Crystal, Space group, Method, DOS within ~0.2 eV of EF [states/eV per atom]
N5Nb4, "I4/m, No. 87", TASK, 0.189